Computed values

At the r2SCAN+rVV10 level, PuBr5Cl (Cm) shows a states at Fermi level with spin-orbit coupling of 0.26 per eV per atom.
According to r2SCAN meta-GGA, Hf2Cu2Ga3 (C2/m) has a states at Fermi level with spin-orbit coupling of 0.36 per eV per atom.
According to r2SCAN meta-GGA, Ir4Ca2Ge3Si (P-4m2, tetragonal) has a states at Fermi level with spin-orbit coupling of 0.39 per eV per atom.
According to r2SCAN meta-GGA, Pt6La2Si (C2/m, monoclinic) has a states at Fermi level with spin-orbit coupling of 0.36 per eV per atom and a cohesive energy with spin-orbit coupling of 5.84 eV/atom.
According to r2SCAN meta-GGA, Al3PtTi12 (P4/mmm, tetragonal) has a states at Fermi level with spin-orbit coupling of 1.04 per eV per atom and a cohesive energy with spin-orbit coupling of 4.81 eV/atom.
According to r2SCAN+rVV10, IrLa4PSe2 (P2/m, monoclinic) has a states at Fermi level with spin-orbit coupling of 0.69 per eV per atom.
At the r2SCAN meta-GGA level, Y7C2Sb3 (Cmmm) shows a states at Fermi level with spin-orbit coupling of 0.53 per eV per atom.
According to r2SCAN meta-GGA, Ga3IrY3 (C2/m, monoclinic) has a states at Fermi level with spin-orbit coupling of 0.40 per eV per atom.
According to r2SCAN meta-GGA, Ga4Au4La (P4_2/nmc, tetragonal) has a states at Fermi level with spin-orbit coupling of 0.40 per eV per atom.
At the r2SCAN meta-GGA level, Al3Pt2Sr (C2/m, monoclinic) shows a states at Fermi level with spin-orbit coupling of 0.42 per eV per atom.
At the r2SCAN meta-GGA level, Au10CaSr (Pmmm, orthorhombic) shows a states at Fermi level with spin-orbit coupling of 0.32 per eV per atom.
According to r2SCAN meta-GGA, Ga4Ir3NiY2 (P-4m2, tetragonal) has a states at Fermi level with spin-orbit coupling of 0.46 per eV per atom.
At the r2SCAN meta-GGA level, OsLuPO (P4/nmm, tetragonal) shows a states at Fermi level with spin-orbit coupling of 0.20 per eV per atom and a cohesive energy with spin-orbit coupling of 6.53 eV/atom.
At the r2SCAN meta-GGA level, NaEuPd2Sn4 (Amm2) shows a states at Fermi level with spin-orbit coupling of 0.56 per eV per atom.
According to r2SCAN+rVV10, Tl2EuP2S7 (P-1) has a states at Fermi level with spin-orbit coupling of 0.36 per eV per atom.
At the r2SCAN meta-GGA level, Ir2NiHf (P4/mmm, tetragonal) shows a states at Fermi level with spin-orbit coupling of 0.62 per eV per atom and a cohesive energy with spin-orbit coupling of 6.57 eV/atom.